Calculated properties

* Y$_6$WO$_{12}$ (space group R$\bar{3}$, rhombohedral), +2% strain along [0001], no Poisson relaxation: TASK calculated smallest direct gap 4.185 eV